formula & space group & method & electron-phonon coupling strength \\
\hline
Ca$_2$Rh$_3$Sb & #166 & linear response in PBEsol & 0.38 \\
B2 MgAg & Pm-3m & linear response in PBEsol & 0.23 \\
MnP-type zirconium monotelluride & - & linear response in PBEsol & 0.29 \\
RuPdAl$_2$ & #225 & linear response in PBEsol & 0.20 \\
Ir2BeSi & Fm-3m & linear response in PBEsol & 0.27 \\
Li$_2$AgCd & #225 & linear response in r2SCAN & 0.55 \\
NaInPb6 & Fm-3m & linear response in PBEsol & 0.88 \\
TlTiS2 & P-3m1 & linear response in r2SCAN & 0.68 \\
BaNF & C2/m & linear response in PBEsol & 0.20 \\
Ni4PtGaAs & P4/mmm & linear response in PBEsol & 0.10 \\
YPdSi$_3$ & #107 & linear response in r2SCAN & 0.88 \\
ZrCd & #123 & linear response in PBEsol & 0.35 \\
Zr$_2$Ga & #140 & linear response in PBEsol & 0.54 \\
NbRe & #221 & linear response in PBEsol & 0.15 \\
Ag1 Cu1 H2 Pd2 & Cmmm & linear response in PBEsol & 0.34 \\